Compound	Space group	System	Functional	Result
trigonal KCdPuCl6	P-31c	-	r2SCAN+rVV10	E above hull 53 meV/atom; cohesive energy 3.61 eV/atom; density ρ 3.70 g cm⁻³; formation energy with SOC -2.063 eV/atom
TiReSe4	-	2D sheet	r²SCAN	E_vac − E_F 5.4 eV